DFT results

Mn3Mo2O8 (P1, No. 1)
functional: DFT-r2SCAN
unit cell volume: 146.6 Å³
number of atoms in the cell: 13

Ti2ZrAl5 (I4/mmm, No. 139)
functional: PET-OMAD-S (machine-learned potential)
unit cell volume: 262.0 Å³
number of atoms in the cell: 16

BaPtP2O7 (C2/c, No. 15)
functional: r2SCAN+rVV10
unit cell volume (Z = 4): 623.0 Å³

Rb2AgVCl6 (I4/m)
functional: DFT-HSE06
unit cell volume: 537.4 Å³
number of atoms in the cell: 20

Gd2IrO5 (Immm, No. 71)
functional: DFT-r2SCAN
cell volume (Z = 2): 198.9 Å³
volume per atom: 12.43 Å³

RuSn (P63/mmc)
functional: SCAN
volume of the conventional unit cell: 77.55 Å³
number of atoms in the cell: 4

BaLaPt4 (F-43m, No. 216)
functional: DFT-r2SCAN
unit-cell volume: 492.5 Å³
number of formula units Z: 4

Ag5CuIn2 (Pmm2, No. 25)
functional: DFT-PBE
unit cell volume (Z = 1): 146.0 Å³
volume per atom: 18.25 Å³